Calculated properties

Compound, Symmetry, Functional, Remark, Result
Cs₇KPd₄I₂₄, "I4̄2m, No. 121", HSEsol, -, theoretical density 5.14 g cm⁻³; energy relative to competing phases 8 meV atom⁻¹
Ti₄InSiN₂, "P6̄m2, No. 187", r2SCAN, -, theoretical density 5.637 g cm⁻³; nearest-neighbor distance averaged over all atoms 2.270 Å; unit-cell parameter a 3.035 Å; cell parameter along the c axis 13.38 Å; mean bond length between the Si site and its 12 nearest neighbours 2.845 Å
TaMn₂Fe₅, "I4/mmm, No. 139", r2SCAN, elastically unstable, theoretical density 9.13 g cm⁻³
Si24.9Al6.1Ca5O64 glass, -, r2SCAN+rVV10, a learned potential made the glass, mass per unit volume 2.49 g cm⁻³
CsGaS₂-mC16, "C2/c, No. 15", r2SCAN+rVV10, -, theoretical density 3.67 g cm⁻³; energy relative to competing phases 26 meV atom⁻¹; energy of cohesion 3.75 eV per atom
Ti₂ZnIn, "P4/mmm, No. 123", PBEsol, -, theoretical density 6.89 g cm⁻³; energy relative to competing phases 2 meV atom⁻¹; DOS at the Fermi level 1.00 per eV per atom
Sc₂SiTe₅, "P4/mmm, No. 123", r2SCAN+rVV10, -, theoretical density 5.71 g cm⁻³; energy relative to competing phases 325 meV atom⁻¹; energy of cohesion 3.85 eV per atom; DOS at the Fermi level 0.36 per eV per atom
K₅NbO₅, "Pbcm, No. 57", r2SCAN, -, theoretical density 2.74 g cm⁻³; energy relative to competing phases 9 meV atom⁻¹; energy of cohesion 4.33 eV per atom